First-principles data

NaCl, Na vacancy migration, rock-salt, -1 charge state / RPA+ on r²SCAN's orbitals / migration barrier (one hop, over the shortest distance, 3.97 Å): 0.67 eV
BAs, Ta hopping between interstitial positions, zinc-blende, +1 charge state / RPA+ on r²SCAN's orbitals (remark: r2SCAN's own value at that k-point differs by 0.32 eV from that with the cell's usual sampling, so the defect's levels disperse or its state differs; this method missed its lab check) / migration barrier (in all three dimensions): 3.05 eV
NaCl-type CaSe, Ca vacancy migration, ion charge: 2, path: the easiest / r²SCAN+rVV10 on a learned potential's paths / migration barrier: 1.81 eV